- LaPd in Pnma: r²SCAN imaginary part of the interband dielectric function at 0.5 eV 70, imaginary part of the interband dielectric function at 0.75 eV 43, imaginary part of the interband dielectric function at 1 eV 30, imaginary part of the interband dielectric function at 1.25 eV 20, imaginary part of the interband dielectric function at 1.5 eV 18, imaginary part of the interband dielectric function at 2 eV 20
- orthorhombic Ag2IrMg3 in Cmmm, orthorhombic: r²SCAN imaginary part of the interband dielectric function at 3 eV 10, imaginary part of the interband dielectric function at 5 eV 3.1